DFT results

- Ba2 In1 Pd6 Zn1 [R-3, No. 148]: DFT (r2SCAN) shear elastic modulus 17.5 GPa, Young's modulus 49.0 GPa, Poisson's coefficient ν 0.40, ρ 8.19 g/cc, K 78.1 GPa, universal anisotropy index A^U 3.2
- Ce2 O12 W3 [C2/c, No. 15]: r2SCAN+U average electron effective mass 2.80 mₑ
- Ag2 Cl6 I1 [C2/c, No. 15]: r2SCAN+rVV10 silver 4d density of states at the Fermi energy per eV per silver atom 0.62, iodine 5p density of states at the Fermi energy per eV per iodine atom 0.073, chlorine 3p density of states at the Fermi energy per eV per chlorine atom 0.32
- C1 Ta1 Ti3 [C2/m, No. 12]: DFT (r2SCAN) a 9.684 Å, b lattice parameter 4.246 Å, c-axis lattice parameter 8.157 Å
- Co1 Mn1 O6 Sc2 [P2₁/c, No. 14]: r2SCAN+U shortest Mn–O bond length 1.88 Å, shortest Co–O bond length 2.01 Å, shortest Sc–O bond length 2.07 Å
- Sn2BiSb2 [R-3m]: r2SCAN+rVV10 ωp 7.91 eV, square root of the mean-square Fermi velocity 12.7 ×10⁵ m/s, ρ0λ product 10.6 ×10⁻¹⁶ Ω m², smallest principal plasma frequency 7.57 eV, largest principal value of ωp 8.56 eV, resistivity scaling figure of merit ρλ for the best axis 9.40 ×10⁻¹⁶ Ω m²
- Hf1 Pd2 Sn1 [Pmmn, No. 59]: DFT (r2SCAN) interband part of Im ε(ω) at a photon energy of 3 eV 14, interband part of Im ε(ω) at a photon energy of 5 eV 13
- Sn2 Y1 Zn1 [P4/nmm, No. 129], +1% biaxial strain in the (001) plane, other dimensions held: DFT (PBEsol) (remark: without LO-TO splitting) highest optical phonon frequency at Γ 178 1/cm
- Ag1 Ga6 Mg5 [Immm, No. 71]: DFT (r2SCAN) mean Bader basin volume V_Bader of Mg 6.5 Å^3, mean Bader basin volume V_Bader of Ag 22.6 Å^3, mean Bader basin volume V_Bader of Ga 27.0 Å^3
- Hf1 N3 Sc2 [Immm, No. 71]: hybrid DFT (HSE06) lowest optical phonon frequency at Γ (imaginary shown as negative) 187.6 1/cm
- Cu3Au-type PaIr₃(100)/cubic strontium titanate (100) junction: r2SCAN+rVV10 shortest interfacial contact distance 2.61 Å, interfacial dipole shift -0.422 eV
- Br6 Li2 P1 Tl1 [R-3, No. 148]: DFT (PBEsol) Debye temperature (elastic) 160.0 K
- B1 Fe1 O4 Pb1 [Pnma, No. 62]: r2SCAN + spin-orbit coupling magnetocrystalline anisotropy K 0.48 MJ/m³, magnetocrystalline anisotropy energy 0.26 meV per magnetic atom
- Ag2 Ba1 S2 [I4₁/amd, No. 141]: r2SCAN+rVV10 average electron effective mass 0.56 mₑ
- Ba8 O1 P4 S1 [C2/m, No. 12]: hybrid DFT (HSE06) (remark: doubtful: the cell and its end members may not have kept one structure) mixing energy relative to Ba₄P₂O and Ba₄P₂S in the Cmce structure 7.385 meV/atom
- Cl1 H1 O1 Sr1 [P6₃mc, No. 186], (11-20) slab, 8.2 Å film: HISS conduction band minimum below the vacuum level 1.21 eV
- Ba2 I1 P7 [P2₁/m, No. 11]: r2SCAN + spin-orbit coupling valence-band spin splitting Δv 0.00 meV, linear spin-splitting coefficient for holes 0.00 eV Å, conduction-band spin splitting 0.00 meV, coefficient α of the linear-in-k spin splitting in the conduction band 0.00 eV Å
- Ca2 Co1 Ir1 O6 [P-1, No. 2]: r2SCAN+U average Bader charge of Ca 1.62 e, average Bader charge of Co 1.48 e, average Bader charge of Ir 2.24 e, average Bader charge of O -1.16 e
- AgZnGaSe3 [Cm]: r2SCAN + spin-orbit coupling (remark: The undoped crystal's own electrons and holes change the coefficient by 10 μV/K or more up to 10¹⁸ per cm³ at 600 K and up to 10¹⁹ at 900 K, and the second set's often at heavier doping and lower temperature too. Those values, of which some even have their sign reversed, hang on the gap, and on giving electrons and holes the same relaxation time. r2SCAN usually makes a gap too narrow. HSE06 gives these bands a gap of 1.14 eV) S_undoped(600 K) with DOS scattering -451 uV/K, S_undoped(900 K) with DOS scattering -294 uV/K
- non-crystalline SnO₂-ZnO (molar ratio 58:42): r2SCAN+rVV10 (remark: a learned potential made the glass) vibrational specific heat (harmonic, T = 500 K) 0.476 J/g·K, vibrational specific heat (harmonic, T = 600 K) 0.491 J/g·K
- Ir1 Nb2 Pd2 [Immm, No. 71]: DFT (r2SCAN) interband part of Im ε(ω) at a photon energy of 0.5 eV 60, interband part of Im ε(ω) at a photon energy of 0.75 eV 32, interband part of Im ε(ω) at a photon energy of 1 eV 31, interband part of Im ε(ω) at a photon energy of 1.25 eV 29, interband part of Im ε(ω) at a photon energy of 1.5 eV 26, interband part of Im ε(ω) at a photon energy of 2 eV 28
- olivine-type Mg₂GeS₄, at 300 K: DFT (r2SCAN) phonon thermal conductivity (κph) 4.2 W/(m K), lattice thermal conductivity κ_pure of isotopically pure material 4.2 W/(m K), κL at 100 nm grain size 2.8 W/(m K), lattice thermal diffusivity 2.3 mm²/s, volumetric heat capacity at constant volume 1.78 MJ/(m³ K), heat-capacity-weighted anharmonic linewidth-to-frequency ratio in percent 1.7
- Li2CrO2F [P-3m1]: r2SCAN+U conduction-band density-of-states effective mass 13 mₑ, effective density of states in the conduction band at 300 K 1.2e+21 per cm³, energy of the next same-spin conduction band above the lowest conduction band 0.00 eV, hole mass 7.0 mₑ, hole density-of-states effective mass 14 mₑ, NV (300 K) 1.3e+21 per cm³
- Co3 Ge1 Zr2 [R-3m, No. 166]: DFT (r2SCAN) reflectance dip wavelength 560 nm, reflectivity at the dip 55 %